First-principles data

AgAsF4 in Pmn2_1 / GGA-PBEsol / unit cell volume: 153.7 Å³ / number of formula units Z: 2